## Lu2BiO2 (I4/mmm), (103) facet, O termination above Lu2Bi
r2SCAN results
surface formation energy: 0.9 J/m²